Simulation summary

- Hf$_{2}$Co$_{4}$Ga$_{3}$ (C2/m, #12), (001) surface, thickness t = 7.8 Å: PBEsol+DMFT electronic specific-heat coefficient γ 24.192 mJ/(mol K²)
- Cs$_{3}$AgMn$_{2}$Cl$_{9}$ (P-3m1, #164): r2SCAN+U+rVV10 ΔE$_{hull}$ 4 meV atom⁻¹, DOS at the Fermi level 0.13 per eV per atom, Sommerfeld constant without mass enhancement 4.5 mJ/(mol K²), volumetric mass density 3.94 g/cm³